DFT results

With r²SCAN with HSE06 band edges, we obtain for N on O's site in β-MgMoO4 (C2/m) (site 4i at 0.14 0 0.04) a transition level above valence band (+1/0) of 0.91 eV, a transition level below conduction band (+1/0) of 4.29 eV, a transition level above valence band (0/-1) of 1.98 eV and a transition level below conduction band (0/-1) of 3.22 eV.
With r2SCAN, we obtain for Ti3Co (Pnma) a volume of 15 Å³ per atom.